{"compound": "Si₂TaTi", "space_group": "Cmmm", "method": "PBEsol", "unit cell volume [Å³]": 119.5, "number of formula units Z": 2}
{"compound": "HfP₂Sb₂Zr₃", "space_group": "P3m1", "method": "r2SCAN", "unit cell volume [Å³]": 168.9, "number of formula units Z": 1}
{"compound": "Mg₂Na₂O₃", "space_group": "P2₁/c", "method": "r2SCAN", "unit cell volume [Å³]": 179.8, "number of formula units Z": 2}
{"compound": "HfTa₂W₅", "space_group": "P4̄m2", "method": "PBEsol+SOC", "unit cell volume (8 atoms) [Å³]": 131.5}